spinel Tm2MgSe4 (100) surface, outermost layer half a plane of Mg, subsurface Tm2Se4 | r2SCAN+rVV10 | mean E_surf: 0.66 J m-2 | azimuthally averaged mean surface stress (tensile > 0): 1.4 N/m
Ti3C2S [P63/mmc] | r²SCAN | elastic stiffness constant C11: 405 GPa | elastic stiffness constant C12: 100 GPa | elastic stiffness constant C13: 116 GPa | elastic stiffness constant C33: 399 GPa | elastic stiffness constant C44: 168 GPa
hexagonal ScAgZn4 [#191] | r²SCAN | EFG V_zz (Zn): 4.99 ×10²¹ V/m² | EFG asymmetry parameter η at the Zn site: 0.00 | absolute value of the nuclear quadrupole coupling constant of zinc: 14.7 MHz | highest pure quadrupole resonance frequency of zinc: 4.41 MHz
LaZrNbN3 [P21/m] | PET-OMAD-S (machine-learned potential) | bulk modulus K: 195 GPa
triclinic C28H40NiO2P2 [#2] | r2SCAN+rVV10 | EFG V_zz (Ni): 12.5 ×10²¹ V/m² | EFG asymmetry parameter η at the Ni site: 0.70 | absolute value of the nuclear quadrupole coupling constant of nickel: 49.1 MHz | highest pure quadrupole resonance frequency of nickel: 26.5 MHz | EFG V_zz (P): -7.11 ×10²¹ V/m² | EFG asymmetry parameter η at the P site: 0.10
triclinic Ge4Se3S [#2], Ga substituting for Ge (GaGe), 2i site, fractional coordinates 0.24, 0.87, 0.38, growth regime where this defect forms most readily | r2SCAN+rVV10 with HSE06 band edges | formation energy at the VBM for charge state +1: 0.87 eV | formation energy at the VBM for charge state 0: 1.18 eV | formation energy at the VBM for charge state -1: 1.63 eV
amorphous Si87Ba13 oxynitride with 55% N | r2SCAN+rVV10 (remark: a learned potential made the glass) | amorphous limit of thermal conductivity (Cahill–Pohl) at room temperature: 1.2 W/m-K | high-temperature amorphous limit of thermal conductivity (Cahill–Pohl): 1.4 W/m-K | longitudinal sound velocity v_l: 6.84 km s⁻¹ | shear-wave velocity V_S: 3.87 km s⁻¹
rhombohedral BaCa2Mg2Sn2 [#166] | r²SCAN | DOS at E_F with SOC: 0.20 per eV per atom
Ag5Hg4P8Cl5 [C2/m] | HSE | computed direct gap E_g^dir: 2.25 eV | computed band gap including spin-orbit coupling: 1.96 eV
fcc Cu(111) contact on monazite NdPO4(010), lattice match 2 | r2SCAN+rVV10 with HSE06 band edges (remark: this method failed a lab check: a barrier's change between two metals on one substrate; 4f levels left out) | barrier height Φ_Bn: 3.43 eV | barrier height Φ_Bp: 4.08 eV
orthorhombic Al5P2As2Sb [#44] | PET-OMAD-S (machine-learned potential) | lowest zone-center optical phonon frequency (negative if imaginary): 60.05 cm-1 | κ_l,avg (300 K): 23.79 W/m-K | κ_l,avg (300 K, no isotope scattering): 23.94 W/m-K
orthorhombic Sr5As4 [#64], T = 600 K | r2SCAN+rVV10 | lattice contribution to the thermal conductivity parallel to a: 0.90 W/m-K | LTC along the b-axis: 0.92 W/m-K | c-axis lattice thermal conductivity: 1.0 W/m-K
monoclinic La4RhAsTe2 [#10] | r2SCAN+rVV10 | ρ × λ (worst axis): 52.6 ×10⁻¹⁶ Ω m² | spin polarisation of the current: 1 %
Cu2In3Sb2 [C2/m] | optPBE-vdW | electronic density of states near the Fermi level (within about 0.2 eV): 0.385 states/eV per atom
AgGaTe0.5S1.5 [I-42d], random alloy | r2SCAN+rVV10 | mixing enthalpy ΔH_mix: 28.7 meV atom⁻¹ | alloy interaction parameter: 0.306 eV per shared site | volumetric mass density: 5.19 g/cm3 | deviation from Vegard's law, (V − V_Vegard)/V_Vegard: -0.4 %
Cu3Au-type Mn3Ge, T = 300 K | r²SCAN | third-order anharmonic force in classically sampled thermal configurations as a percent of the harmonic force: 16 | percentage share of four-phonon interactions in the scattering of heat-conducting phonons: 11 | percentage of κ_lat carried by phonon coherences: 1
orthorhombic CoNiB [#43] | r²SCAN | density of electronic states at ε_F: 0.60 per eV per atom
hexagonal CaZn2 [#194] | r²SCAN | average Bader charge of Ca: 1.29 e | average Bader charge of Zn: -0.65 e
hexagonal MoSe2(0001) covered by tetragonal Cu2HgSiTe4(110) | r2SCAN+rVV10 | interfacial work of separation: 0.236 J m-2 | closest atomic contact across the interface: 2.44 Å | interface dipole potential step ΔV: 0.430 eV
triclinic TlFeBr5 [#2] | r2SCAN+U+rVV10 | unsigned on-site spin magnetic moment (Fe, w/ SOC): 3.86 μB
orthorhombic Sr2SnSe3F2 [#62] | r²SCAN | Se rms displacement from equilibrium along a, ⟨u_a²⟩^(1/2), at 298 K: 0.107 Å | rms displacement of Se along the b axis at 298 K: 0.131 Å | Se c-axis RMS displacement at 298 K: 0.108 Å | F rms displacement from equilibrium along a, ⟨u_a²⟩^(1/2), at 298 K: 0.113 Å | rms displacement of F along the b axis at 298 K: 0.108 Å | F c-axis RMS displacement at 298 K: 0.111 Å
orthorhombic NbMoPt6 [#25] | r²SCAN | ε″ (interband, 3 eV): 31 | ε″ (interband, 5 eV): 9.1
cubic NaKInGaF6 [#216] | GGA-PBEsol | mean high-frequency relative permittivity: 2.754 | polarization-averaged long-wavelength refractive index: 1.660 | birefringence (n_e − n_o): 0.000
cubic Fr2MoAgCl6 [#225], in the unit cell of Fr2MoAgBr6 | GGA-PBEsol | lowest zone-center optical phonon frequency (negative if imaginary): -33.01 cm-1
hexagonal Sc3As2S [#194] | r²SCAN | electronic density of states near the Fermi level (within about 0.4 eV): 0.333 states/eV per atom
monoclinic Zr2CuIn3 [#8] | r²SCAN | EFG V_zz (Cu): -0.89 ×10²¹ V/m² | EFG asymmetry parameter η at the Cu site: 0.55 | absolute value of the nuclear quadrupole coupling constant of copper: 4.72 MHz | highest pure quadrupole resonance frequency of copper: 2.48 MHz
trigonal Na2Pt(OH)6 (sodium hexahydroxyplatinate) [#147], T = 300 K | r2SCAN+rVV10 | lattice thermal conductivity: 3.3 W/m-K | phonon thermal conductivity of the isotopically pure crystal: 3.3 W/m-K | lattice thermal conductivity at a crystallite size of 100 nm: 2.7 W/m-K | isochoric volumetric heat capacity: 2.69 MJ/(m³ K)
orthorhombic Ra5Se4S [#71] | r2SCAN+rVV10 | NN Ra–S separation: 3.32 Å | NN Ra–Se separation: 3.37 Å
tetragonal CaZrV2O8 [#119] | r²SCAN | energy above hull (E_hull): 0.0 meV atom⁻¹ | crystal binding energy relative to isolated atoms: 6.39 eV per atom | volumetric mass density: 3.97 g/cm3
Cs2SiH6 [Fm-3m], +2% uniaxial strain along [001], other dimensions held | MS2 | electron effective mass: 0.45 m_e
tetragonal NaLi3GeO4 [#88], T = 300 K | r²SCAN | a-axis κ_ph within one 100 nm crystallite: 1.6 W/m-K | b-axis lattice thermal conductivity of a single 100 nm grain: 1.6 W/m-K | κ_L along c in a single 100 nm grain: 1.8 W/m-K
monoclinic Rb3ScCr2S6 [#12] | HSE | computed E_g: 2.6 eV